{"formula": "WSiC2", "sg": "P-4m2", "xc": "DFT (PBEsol)", "resistivity times mean free path, ρλ (in the basal plane) [10⁻¹⁶ Ω m²]": 7.039, "resistivity times mean free path, ρλ (along c) [10⁻¹⁶ Ω m²]": 8.434}
{"formula": "bismuthinite (Bi2S3)", "sg": "Pnma", "case": "+2.4% biaxial strain in the (001) plane", "xc": "hybrid DFT (HSE06)", "computed band gap [eV]": 1.97, "experiment": "unstrained Bi2S3 (Pnma): band gap 1.3 eV (298 K)"}